r²SCAN run on LaWO4F (space group C2/m) finished: field gradient Vzz (La) = -9.89 ×10²¹ V/m², field gradient's asymmetry (La) = 0.03, quadrupole coupling size (La) = 49.3 MHz, highest NQR line (La) = 10.6 MHz, field gradient Vzz (W) = 16.3 ×10²¹ V/m², field gradient's asymmetry (W) = 0.40
r²SCAN run on monoclinic Ba₂Pt₂Al (space group C2/c) finished: field gradient Vzz (Ba) = -14.3 ×10²¹ V/m², field gradient's asymmetry (Ba) = 0.94, quadrupole coupling size (Ba) = 81.3 MHz, highest NQR line (Ba) = 46.3 MHz, field gradient Vzz (Al) = -1.42 ×10²¹ V/m², field gradient's asymmetry (Al) = 0.65